Simulation summary

2H-tungsten diselenide (P6₃/mmc, no. 194), copper atom occupying a tungsten lattice site / DD-RSH-CAM / zero-phonon line for electron capture in charge state 0: 0.92 eV / relaxation energy for electron capture in charge state 0: 0.05 eV / peak emission energy Eem for electron capture at charge 0 (if radiative): 0.86 eV / photoluminescence linewidth at 300 K for recombination of a conduction-band electron with the defect in charge state 0: 0.12 eV
aluminum tantalate (C2/m, no. 12), silicon atom occupying an aluminum lattice site / r2SCAN with HSE06 band edges (remark: further charges may be stable) / E_ZPL (hole capture, initial charge 0): 4.97 eV / reorganisation energy λ for hole capture by a centre of charge 0: 0.91 eV / average phonon energy ⟨ħω⟩ for hole trapping at a defect of charge 0: 90 meV / lower-bound Huang-Rhys factor for capture of a hole by the defect with charge 0: 10.2 / ΔEb (classical, nonradiative hole capture, q = 0): 4.52 eV / vertical emission energy for radiative hole capture by the 0 state: 4.06 eV
cubic diamond (carbon), interstitial manganese atom / DD-RSH-CAM / zero-phonon line for electron capture in charge state +1: 3.45 eV / relaxation energy for electron capture in charge state +1: 0.35 eV / mean energy of the phonons coupled to electron capture by a center of charge +1: 44 meV / lower bound on the Huang–Rhys factor S for electron capture in charge state +1: 8.0 / classical barrier height Eb for radiationless electron capture at defect charge +1: 6.91 eV / peak emission energy Eem for electron capture at charge +1 (if radiative): 3.10 eV
copper indium aluminum sulfide (Cu₂InAlS₄) (I4̄, no. 82), tin atom occupying an indium lattice site / r2SCAN with HSE06 band edges / E_ZPL (hole capture, initial charge 0): 1.33 eV / reorganisation energy λ for hole capture by a centre of charge 0: 0.41 eV / average phonon energy ⟨ħω⟩ for hole trapping at a defect of charge 0: 31 meV / lower-bound Huang-Rhys factor for capture of a hole by the defect with charge 0: 13.5 / ΔEb (classical, nonradiative hole capture, q = 0): 0.50 eV / vertical emission energy for radiative hole capture by the 0 state: 0.91 eV
bismuth triiodide (P3̄1m, no. 162), magnesium atom occupying a bismuth lattice site / r2SCAN+rVV10 with HSE06 band edges (remark: further charges may be stable) / zero-phonon line for electron capture in charge state 0: 2.06 eV / relaxation energy for electron capture in charge state 0: 0.87 eV / mean energy of the phonons coupled to electron capture by a center of charge 0: 14 meV / lower bound on the Huang–Rhys factor S for electron capture in charge state 0: 61.2 / classical barrier height Eb for radiationless electron capture at defect charge 0: 0.41 eV / peak emission energy Eem for electron capture at charge 0 (if radiative): 1.20 eV
Ta2Ni3S8 (Pbam), Mo on Ta's site / r2SCAN with HSE06 band edges (remark: further charges may be stable) / E_ZPL (hole capture, initial charge 0): 0.88 eV / reorganisation energy λ for hole capture by a centre of charge 0: 0.05 eV / vertical emission energy for radiative hole capture by the 0 state: 0.84 eV / PL FWHM (300 K, hole capture, initial charge 0): 0.11 eV
yttrium aluminum nitride (YAl₇N₈) (Cm, no. 8), magnesium atom occupying an yttrium lattice site / r2SCAN with HSE06 band edges (remark: further charges may be stable; Its formation energy is below zero at every Fermi level, so either the crystal takes up this defect in bulk, or a competing phase that would limit it isn't listed) / zero-phonon line for electron capture in charge state 0: 3.64 eV / relaxation energy for electron capture in charge state 0: 0.68 eV / mean energy of the phonons coupled to electron capture by a center of charge 0: 74 meV / lower bound on the Huang–Rhys factor S for electron capture in charge state 0: 9.2 / classical barrier height Eb for radiationless electron capture at defect charge 0: 3.21 eV / peak emission energy Eem for electron capture at charge 0 (if radiative): 2.96 eV
La3AlO6 (Cmc21), Mg on La's site, site 8b at 0.19 0.39 0.04 / r2SCAN with HSE06 band edges (remark: further charges may be stable) / zero-phonon line for electron capture in charge state 0: 4.63 eV / relaxation energy for electron capture in charge state 0: 1.66 eV / mean energy of the phonons coupled to electron capture by a center of charge 0: 54 meV / lower bound on the Huang–Rhys factor S for electron capture in charge state 0: 30.7 / classical barrier height Eb for radiationless electron capture at defect charge 0: 1.32 eV / peak emission energy Eem for electron capture at charge 0 (if radiative): 2.97 eV
Mg₂Cd₃TeS₄ (I4̄m2, no. 119), nitrogen atom occupying a sulfur lattice site, 4f position, fractional coordinates 0, 0.5, 0.64 / r2SCAN+rVV10 with HSE06 band edges (remark: further charges may be stable) / zero-phonon line for electron capture in charge state 0: 1.37 eV
SrLaSbTe (R3m, no. 160), lanthanum monovacancy / r2SCAN+rVV10 with HSE06 band edges (remark: further charges may be stable) / E_ZPL (hole capture, initial charge -3): 0.55 eV
magnesium oxide (Fm3̄m, no. 225), interstitial hydrogen atom / r2SCAN with HSE06 band edges / E_ZPL (hole capture, initial charge -1): 4.37 eV / average phonon energy ⟨ħω⟩ for hole trapping at a defect of charge -1: 66 meV / vertical emission energy for radiative hole capture by the -1 state: 2.70 eV
CaFe2O4-type strontium yttrium oxide, strontium monovacancy / r2SCAN with HSE06 band edges (remark: further charges may be stable) / zero-phonon line for electron capture in charge state -1: 4.38 eV / relaxation energy for electron capture in charge state -1: 1.25 eV / mean energy of the phonons coupled to electron capture by a center of charge -1: 48 meV / lower bound on the Huang–Rhys factor S for electron capture in charge state -1: 26.3 / classical barrier height Eb for radiationless electron capture at defect charge -1: 1.94 eV / peak emission energy Eem for electron capture at charge -1 (if radiative): 3.12 eV
wurtzite AlN (P63mc), Al vacancy / r2SCAN with HSE06 band edges / zero-phonon line for electron capture in charge state -2: 2.41 eV / mean energy of the phonons coupled to electron capture by a center of charge -2: 79 meV / peak emission energy Eem for electron capture at charge -2 (if radiative): 1.75 eV
BaSc2Si3O10 (P21/m), Mg on Sc's site / r2SCAN with HSE06 band edges / zero-phonon line for electron capture in charge state 0: 5.61 eV / relaxation energy for electron capture in charge state 0: 1.09 eV / mean energy of the phonons coupled to electron capture by a center of charge 0: 75 meV / lower bound on the Huang–Rhys factor S for electron capture in charge state 0: 14.5 / classical barrier height Eb for radiationless electron capture at defect charge 0: 4.72 eV / peak emission energy Eem for electron capture at charge 0 (if radiative): 4.53 eV
La3SbO3 (C2/m), Cl on O's site, site 4i at 0.06 0 0.2 / r2SCAN with HSE06 band edges / zero-phonon line for electron capture in charge state +1: 0.86 eV / relaxation energy for electron capture in charge state +1: 0.56 eV / mean energy of the phonons coupled to electron capture by a center of charge +1: 20 meV / lower bound on the Huang–Rhys factor S for electron capture in charge state +1: 27.8 / classical barrier height Eb for radiationless electron capture at defect charge +1: 0.04 eV
magnesium tungsten oxide (Mg₃WO₆) (R3̄, no. 148), manganese atom occupying a magnesium lattice site / r2SCAN with HSE06 band edges (remark: further charges may be stable) / zero-phonon line for electron capture in charge state +2: 2.64 eV / relaxation energy for electron capture in charge state +2: 1.32 eV / mean energy of the phonons coupled to electron capture by a center of charge +2: 65 meV / lower bound on the Huang–Rhys factor S for electron capture in charge state +2: 20.4 / classical barrier height Eb for radiationless electron capture at defect charge +2: 0.33 eV / peak emission energy Eem for electron capture at charge +2 (if radiative): 1.32 eV
calcium yttrium zirconium oxide (CaY₂ZrO₆) (R3, no. 146), yttrium-on-calcium antisite defect / r2SCAN with HSE06 band edges / E_ZPL (hole capture, initial charge 0): 5.34 eV / reorganisation energy λ for hole capture by a centre of charge 0: 1.00 eV / average phonon energy ⟨ħω⟩ for hole trapping at a defect of charge 0: 66 meV / lower-bound Huang-Rhys factor for capture of a hole by the defect with charge 0: 15.2 / ΔEb (classical, nonradiative hole capture, q = 0): 4.72 eV / vertical emission energy for radiative hole capture by the 0 state: 4.34 eV
hexagonal magnesium boron nitride, nitrogen monovacancy, Wyckoff position 2c at (1/3, 2/3, 0.25) / r2SCAN with HSE06 band edges (remark: further charges may be stable) / zero-phonon line for electron capture in charge state +2: 2.18 eV / relaxation energy for electron capture in charge state +2: 0.79 eV / mean energy of the phonons coupled to electron capture by a center of charge +2: 60 meV / lower bound on the Huang–Rhys factor S for electron capture in charge state +2: 13.2 / classical barrier height Eb for radiationless electron capture at defect charge +2: 0.61 eV / peak emission energy Eem for electron capture at charge +2 (if radiative): 1.39 eV
4H-silicon carbide (P6₃mc, no. 186), interstitial titanium atom / HSE / E_ZPL (hole capture, initial charge +1): 1.89 eV / reorganisation energy λ for hole capture by a centre of charge +1: 0.33 eV / average phonon energy ⟨ħω⟩ for hole trapping at a defect of charge +1: 92 meV / lower-bound Huang-Rhys factor for capture of a hole by the defect with charge +1: 3.6 / ΔEb (classical, nonradiative hole capture, q = +1): 1.84 eV / vertical emission energy for radiative hole capture by the +1 state: 1.56 eV
zircon-type bismuth vanadate, fluorine atom occupying an oxygen lattice site / r2SCAN with HSE06 band edges (remark: further charges may be stable) / E_ZPL (hole capture, initial charge 0): 2.76 eV / average phonon energy ⟨ħω⟩ for hole trapping at a defect of charge 0: 75 meV
PbTiO3 (C2/c), F on O's site, site 8f at 0.14 0.22 0.85 / r2SCAN with HSE06 band edges (remark: further charges may be stable) / E_ZPL (hole capture, initial charge 0): 3.12 eV / reorganisation energy λ for hole capture by a centre of charge 0: 0.86 eV / average phonon energy ⟨ħω⟩ for hole trapping at a defect of charge 0: 66 meV / lower-bound Huang-Rhys factor for capture of a hole by the defect with charge 0: 12.9 / ΔEb (classical, nonradiative hole capture, q = 0): 1.48 eV / vertical emission energy for radiative hole capture by the 0 state: 2.26 eV
Ba₇Zr(BO₃)₆ (R3̄, no. 148), boron monovacancy / r2SCAN with HSE06 band edges / zero-phonon line for electron capture in charge state -2: 3.03 eV / relaxation energy for electron capture in charge state -2: 1.20 eV / mean energy of the phonons coupled to electron capture by a center of charge -2: 37 meV / lower bound on the Huang–Rhys factor S for electron capture in charge state -2: 32.4 / classical barrier height Eb for radiationless electron capture at defect charge -2: 0.70 eV / peak emission energy Eem for electron capture at charge -2 (if radiative): 1.83 eV
La₃CuSiSe₇ (P6₃, no. 173), lanthanum monovacancy / r2SCAN+rVV10 with HSE06 band edges (remark: further charges may be stable) / zero-phonon line for electron capture in charge state -2: 1.09 eV / relaxation energy for electron capture in charge state -2: 0.28 eV / mean energy of the phonons coupled to electron capture by a center of charge -2: 16 meV / lower bound on the Huang–Rhys factor S for electron capture in charge state -2: 17.5 / classical barrier height Eb for radiationless electron capture at defect charge -2: 0.59 eV / peak emission energy Eem for electron capture at charge -2 (if radiative): 0.81 eV
calcium zinc oxysulfide (P6₃mc, no. 186), oxygen-on-sulfur antisite defect / r2SCAN with HSE06 band edges / E_ZPL (hole capture, initial charge -2): 3.30 eV / reorganisation energy λ for hole capture by a centre of charge -2: 1.15 eV / average phonon energy ⟨ħω⟩ for hole trapping at a defect of charge -2: 37 meV / lower-bound Huang-Rhys factor for capture of a hole by the defect with charge -2: 31.3 / ΔEb (classical, nonradiative hole capture, q = -2): 1.00 eV / vertical emission energy for radiative hole capture by the -2 state: 2.15 eV
Ba₂NdSbO₆ (R3̄, no. 148), antimony monovacancy / r2SCAN with HSE06 band edges (remark: further charges may be stable) / zero-phonon line for electron capture in charge state -1: 3.07 eV / relaxation energy for electron capture in charge state -1: 2.97 eV
lanthanum vanadium oxide (LaV₃O₉) (P2₁/m, no. 11), interstitial oxygen / r2SCAN with HSE06 band edges (remark: further charges may be stable) / E_ZPL (hole capture, initial charge -2): 2.92 eV / reorganisation energy λ for hole capture by a centre of charge -2: 1.48 eV / average phonon energy ⟨ħω⟩ for hole trapping at a defect of charge -2: 44 meV / lower-bound Huang-Rhys factor for capture of a hole by the defect with charge -2: 33.7 / ΔEb (classical, nonradiative hole capture, q = -2): 0.34 eV / vertical emission energy for radiative hole capture by the -2 state: 1.43 eV
lanthanum gallium oxide (La₃GaO₆) (Cmc2₁, no. 36), lanthanum-on-gallium antisite defect / r2SCAN with HSE06 band edges / E_ZPL (hole capture, initial charge -2): 4.04 eV / reorganisation energy λ for hole capture by a centre of charge -2: 1.21 eV / average phonon energy ⟨ħω⟩ for hole trapping at a defect of charge -2: 48 meV / lower-bound Huang-Rhys factor for capture of a hole by the defect with charge -2: 25.2 / ΔEb (classical, nonradiative hole capture, q = -2): 1.66 eV / vertical emission energy for radiative hole capture by the -2 state: 2.83 eV
bismuth tantalate (Pnna, no. 52), oxygen monovacancy, Wyckoff position 8e at (0.14, 0.7, 0.01) / r2SCAN with HSE06 band edges (remark: further charges may be stable) / E_ZPL (hole capture, initial charge -2): 3.17 eV / reorganisation energy λ for hole capture by a centre of charge -2: 0.97 eV / average phonon energy ⟨ħω⟩ for hole trapping at a defect of charge -2: 40 meV / lower-bound Huang-Rhys factor for capture of a hole by the defect with charge -2: 23.9 / ΔEb (classical, nonradiative hole capture, q = -2): 1.26 eV / vertical emission energy for radiative hole capture by the -2 state: 2.21 eV
Zn₂OS (I4̄2d, no. 122), oxygen monovacancy / r2SCAN with HSE06 band edges (remark: further charges may be stable) / zero-phonon line for electron capture in charge state +1: 1.53 eV / relaxation energy for electron capture in charge state +1: 1.10 eV / mean energy of the phonons coupled to electron capture by a center of charge +1: 19 meV / lower bound on the Huang–Rhys factor S for electron capture in charge state +1: 59.1 / classical barrier height Eb for radiationless electron capture at defect charge +1: 0.04 eV
K₂AgAs₃Se₆ (P2₁/c, no. 14), arsenic monovacancy, Wyckoff position 4e at (0.39, 0.17, 0.51) / r2SCAN+rVV10 with HSE06 band edges (remark: further charges may be stable) / zero-phonon line for electron capture in charge state +1: 1.23 eV / classical barrier height Eb for radiationless electron capture at defect charge +1: 0.05 eV
Ca3Zn3Te2O12 (Ia-3d), O vacancy / r2SCAN with HSE06 band edges (remark: further charges may be stable) / zero-phonon line for electron capture in charge state +2: 2.20 eV / relaxation energy for electron capture in charge state +2: 1.29 eV / mean energy of the phonons coupled to electron capture by a center of charge +2: 46 meV / lower bound on the Huang–Rhys factor S for electron capture in charge state +2: 28.1 / classical barrier height Eb for radiationless electron capture at defect charge +2: 0.16 eV / peak emission energy Eem for electron capture at charge +2 (if radiative): 0.91 eV
MgGeSb2 (I-42d), interstitial H / r2SCAN+rVV10 with HSE06 band edges / zero-phonon line for electron capture in charge state 0: 0.82 eV / relaxation energy for electron capture in charge state 0: 0.94 eV